Simulation summary

r2SCAN with HSE06 band edges predicts that a Tb substitutional on Ca in alpha-CaN<sub>2</sub>Si (8c site (0.15, 0.23, 0.19)) (remark: further charges may be stable) has a zero phonon line (hole capture at charge 0) of 3.86 eV, a relaxation energy (hole capture at charge 0) of 0.64 eV, a mean phonon energy (hole capture at charge 0) of 69 meV, a lower bound on the Huang Rhys factor (hole capture at charge 0) of 9.4, a classical barrier to nonradiative capture (hole capture at charge 0) of 4.04 eV and an emission peak if radiative (hole capture at charge 0) of 3.22 eV.
r2SCAN+rVV10 predicts that Y6Ge2SbTe3 [C2/m] has a computed band gap of 0.00 eV.
r2SCAN gives Ru<sub>2</sub>Sc<sub>2</sub>Zr [Cmmm, orthorhombic] a wavelength (dip in reflectance) of 450 nm and a reflectance (dip in reflectance) of 44 %.
r2SCAN predicts that NPSr<sub>2</sub>Zn [P2<sub>1</sub>/m, monoclinic] has a mean Bader basin volume (Sr) of 19.2 Å³, a mean Bader basin volume (Zn) of 16.0 Å³, a mean Bader basin volume (P) of 35.0 Å³ and a mean Bader basin volume (N) of 18.9 Å³.
r2SCAN predicts that IrLi<sub>2</sub>Na<sub>2</sub>O<sub>4</sub> [C2/m, monoclinic] has a Curie temperature of 8.2 K, a mean field temperature of 69 K, a Curie Weiss temperature of 69 K, a magnon bandwidth of 96 meV and an exchange stiffness of 0.03 pJ/m.
r2SCAN+U predicts that an AlCuLa<sub>2</sub>O<sub>6</sub>(112) slab [P2<sub>1</sub>/c, monoclinic] has a surface energy of 0.96 J/m2.
r2SCAN+rVV10 predicts that Cd3In2Te6 [C2] has an electrons per atom (filled shells, Cd 4d) of 10, a band centre from the valence band top (filled shells, Cd 4d) of -8.38 eV, an electrons per atom (filled shells, In 5s) of 1.1, a band centre from the valence band top (filled shells, In 5s) of -5.96 eV, an electrons per atom (filled shells, In 5p) of 1.8 and an electrons per atom (filled shells, Te 5s) of 1.8.
r2SCAN+rVV10 gives PrRbSe<sub>2</sub> [R-3m, rhombohedral] (T = 300 K) a lattice thermal conductivity of 3.2 W/(m K), an isotopically pure lattice thermal conductivity of 3.2 W/(m K), a lattice thermal conductivity in 100 nm grains of 2.5 W/(m K), a lattice thermal diffusivity of 2.6 mm²/s, an isochoric heat capacity of 1.23 MJ/(m³ K) and a heat capacity weighted anharmonic linewidth percent of frequency of 1.3.
HSE06 + spin-orbit coupling predicts that hole carriers in La<sub>2</sub>O<sub>7</sub>Zr<sub>2</sub> [Fd-3m, cubic] has a Seebeck coefficient at 600 K (doping 1e+18 per cm³) of 784 μV/K, a Seebeck coefficient at 600 K (doping 1e+19 per cm³) of 586 μV/K, a Seebeck coefficient at 600 K (doping 1e+20 per cm³) of 388 μV/K and a Seebeck coefficient at 600 K (doping 1e+21 per cm³) of 191 μV/K.
r2SCAN with HSE06 band edges predicts that O vacancy in Mg3TeO6 [R3] (site 9b at 0.05 0.37 0.28) (remark: further charges may be stable) has a transition level above valence band (+2/+1) of 2.36 eV, a transition level below conduction band (+2/+1) of 2.67 eV, a transition level above valence band (+1/0) of 2.83 eV and a transition level below conduction band (+1/0) of 2.20 eV.
r2SCAN predicts that Co<sub>2</sub>Ga<sub>3</sub>La<sub>3</sub> [C2/m, monoclinic] has a resistivity times mean free path along worst axis of 32.6 ×10⁻¹⁶ Ω m².
r2SCAN predicts that the B–B complex (B<sub>Ge</sub>–B<sub>Ge</sub>) in Ge has a binding energy (positive if they attract) (B_Ge(-1) + B_Ge(-1) → B_Ge–B_Ge(-2)) of -0.68 eV.
r2SCAN predicts that Sc2NiPtSb2 [P-4m2] has a shear modulus (Hill average) of 64.43 GPa, a Young's modulus (Hill average) of 163.4 GPa, a highest zone-centre vibration of the computed cell of 273.2 cm⁻¹, an energy of mixing from ScPtSb and ScNiSb in the F-43m structure of 14.39 meV/atom, a Poisson's ratio (Hill average) of 0.268 and a longitudinal speed of sound in a polycrystal of 5.020 km/s.
r2SCAN+rVV10 gives Ca<sub>2</sub>NpSe<sub>6</sub>Tl<sub>3</sub> [C2/m, monoclinic] a mean Bader basin volume (Tl) of 30.3 Å³, a mean Bader basin volume (Ca) of 14.1 Å³, a mean Bader basin volume (Np) of 19.6 Å³ and a mean Bader basin volume (Se) of 34.3 Å³.
r2SCAN predicts that LuNaO<sub>2</sub> [P6<sub>3</sub>/mmc, hexagonal] (uniaxial [1-100] strain of +2%, laterally clamped) has a lowest optical phonon at the zone centre (negative if imaginary) of 29.06 cm⁻¹, a mean electronic relative permittivity of 3.414 and a long-wavelength refractive index (mean over directions) of 1.848.
r2SCAN predicts that CaMg<sub>3</sub>Sr<sub>4</sub> [Pmmm, orthorhombic] has a field gradient Vzz (Ca) of 1.21 ×10²¹ V/m², a field gradient's asymmetry (Ca) of 0.74, a quadrupole coupling size (Ca) of 1.19 MHz and a highest NQR line (Ca) of 0.240 MHz.